{"compound": "Y₂BiNiO₆", "space_group": "No. 1", "method": "r²SCAN+U+rVV10", "unit cell volume [Å³]": 811.8, "number of atoms in the cell": 60}
{"compound": "Rb₂KPdCl₄F₂", "space_group": "No. 12", "method": "HSE06 hybrid DFT", "cell volume [Å³]": 524.3, "number of formula units Z": 2}